SevenNet-l3i5 (machine-learned potential) run on monoclinic Ru4IrRh3Co6 (No. 6) finished: unit cell volume = 180.7 Å³, number of atoms in the cell = 14